{"compound": "hcp rhenium", "system": "+2.4% biaxial strain in the (0001) plane", "method": "EAM (force field)", "elastic strain energy [meV atom⁻¹]": 38.05, "average in-plane stress (tensile positive) [GPa]": 16.79}
{"compound": "half-Heusler GeHfPt", "system": "+0.8% uniaxial strain along [001]", "method": "PET-MAD-S 1.6+D3(BJ) (machine-learned potential)", "elastic strain energy [meV atom⁻¹]": 0.409, "σ_uniaxial (tensile > 0) [GPa]": 0.842}
{"compound": "zinc-blende aluminum phosphide", "system": "-0.5% biaxial strain in the (001) plane", "method": "PET-OMat-S (machine-learned potential)", "elastic strain energy [meV atom⁻¹]": 0.443, "average in-plane stress (tensile positive) [GPa]": -0.666}
{"compound": "Si2GeSn", "space_group": "P-4m2", "system": "-0.5% biaxial strain in the (001) plane", "method": "GFN1-xTB (tight binding)", "elastic strain energy [meV atom⁻¹]": 0.383, "average in-plane stress (tensile positive) [GPa]": -0.433}